Calculated properties

Formula, Symmetry, Case, Functional, Remark, Result
Ru5Sc6, Immm, -, linear response in r2SCAN, -, "EPC constant λ (r2SCAN, SOC-corrected where applicable) 0.29"
Na3SbSe3, P213, at 300 K, r2SCAN+rVV10, -, frequency ω at which the normalized cumulative κ_L reaches 50% 28 cm-1; frequency ω at which the normalized cumulative κ_L reaches 90% 52 cm-1
GeNb2Ni, P21/m, -, DFT (r2SCAN), -, n(Nb 4d) per atom summed over filled states 4.3; centre of gravity of the occupied Nb 4d states with respect to the Fermi energy -2.26 eV; n(Ni 3d) per atom summed over filled states 8.7; centre of gravity of the occupied Ni 3d states with respect to the Fermi energy -2.49 eV; n(Ge 4s) per atom summed over filled states 1.3; centre of gravity of the occupied Ge 4s states with respect to the Fermi energy -9.56 eV
Nb4Se8V, P63/mmc, -, DFT (r2SCAN), -, volume 20.8 Å^3/atom
CaPdSi, Imm2, -, DFT (r2SCAN), -, EFG V_zz (Pd) 10.2 ×10²¹ V/m²; η_Q(Pd) 0.05; abs(C_Q) for Pd 163 MHz; highest ν_NQR(Pd) 48.9 MHz; EFG V_zz (Si) 1.70 ×10²¹ V/m²; η_Q(Si) 0.05
Na3NpO4, Fmmm, -, DFT (r2SCAN), -, √⟨u_a²⟩ of O at 298 K 0.089 Å; rms displacement of O along the b axis at 298 K 0.094 Å; rms displacement of O along c at 298 K 0.090 Å
MoTe4W, Cmm2, electrons as charge carriers, r2SCAN + spin-orbit coupling, "The undoped crystal's own electrons and holes change the coefficient by 10 μV/K or more up to 10¹⁹ per cm³ at 900 K, and the second set's often at heavier doping and lower temperature too. Those values hang on the gap, and on giving electrons and holes the same relaxation time. r2SCAN usually makes a gap too narrow. HSE06 gives these bands a gap of 1.07 eV", max. power factor/τ (T = 300 K) 22 ×10¹⁰ W/(m K² s); max. power factor/τ (T = 600 K) 51 ×10¹⁰ W/(m K² s); max. power factor/τ (T = 900 K) 72 ×10¹⁰ W/(m K² s)
monoclinic As2Se3, P21/c, "Br on Se's site, site 4e at 0.13 0.62 0.6", hybrid DFT (HSE06), -, "zero-phonon line energy E_ZPL for capture of a hole by the defect with charge 0 1.13 eV; Franck-Condon shift d_FC for capture of a hole by a center of charge 0 0.50 eV; mean energy of the phonons coupled to hole capture by a centre of charge 0 12 meV; Huang–Rhys factor (lower bound) for hole capture in the 0 charge state 41.6; ΔE_b (classical, nonradiative hole capture, q = 0) 0.20 eV; E_em (radiative h⁺ capture, initial charge 0) 0.63 eV"
B2MoO6, Ibam, -, DFT (r2SCAN), -, nearest-neighbour B–O distance 1.39 Å; nearest-neighbour Mo–O distance 1.77 Å
As2BK2Rb, C2/c, -, r2SCAN+rVV10, -, abs(C_Q) for K 2.02 MHz; highest ν_NQR(K) 1.05 MHz; EFG V_zz (B) -2.59 ×10²¹ V/m²; η_Q(B) 0.01; abs(C_Q) for B 2.54 MHz; highest ν_NQR(B) 1.27 MHz
Fe3Si, Fm-3m, "+2.4% uniaxial strain along [001], other dimensions held", hybrid DFT (HSE06), doubtful, strain energy per atom -6.248 meV atom⁻¹; axial stress under uniaxial loading (tensile positive) -0.242 GPa
Mg4B7F, P-3m1, -, r2SCAN with the coupling to phonons, -, r2SCAN Sommerfeld coefficient 8.11 mJ/(mol K²)